Calculated properties

the rubidium sodium iridium oxide Rb3Na2IrO6 in C2/m, monoclinic was studied in r2SCAN, where its modulus of the Ir atomic spin moment with SO coupling equals 0.72 Bohr magnetons and its net spin moment with SOC equals 1.86 μB per formula unit.

Within r2SCAN+rVV10, the manganese titanium telluride MnTi4Te8 in C2/m, monoclinic is found to have a modulus of the Mn atomic spin moment with SO coupling of 4.16 Bohr magnetons, a modulus of the Ti atomic spin moment with SO coupling of 0.38 Bohr magnetons and a net spin moment with SOC of 2.82 μB per formula unit.

Li2FePuO6 in R3 was studied in r2SCAN+U, where its modulus of the Fe atomic spin moment with SO coupling equals 3.92 Bohr magnetons, its modulus of the Pu atomic spin moment with SO coupling equals 1.32 Bohr magnetons and its net spin moment with SOC equals 5.94 μB per formula unit.

Bi3GdO4Cl4 in Pmm2, orthorhombic was studied in r2SCAN+rVV10, where its modulus of the Gd atomic spin moment with SO coupling equals 6.85 Bohr magnetons.

RuLi2TeO6 in Pnn2, orthorhombic was studied in r2SCAN, where its modulus of the Ru atomic spin moment with SO coupling equals 1.13 Bohr magnetons and its net spin moment with SOC equals 1.99 μB per formula unit.

the actinium plutonium oxide Ac6PuO12 in R-3, rhombohedral was studied in r2SCAN, where its modulus of the Pu atomic spin moment with SO coupling equals 1.93 Bohr magnetons and its net spin moment with SOC equals 1.87 μB per formula unit.

Within r2SCAN+U, the thallium copper fluoride TlCuF5 in C2/c, monoclinic is found to have a modulus of the Cu atomic spin moment with SO coupling of 0.81 Bohr magnetons.

Al2Cu2Ni2VHf in P-4m2, tetragonal was studied in r2SCAN, where its modulus of the V atomic spin moment with SO coupling equals 0.47 Bohr magnetons.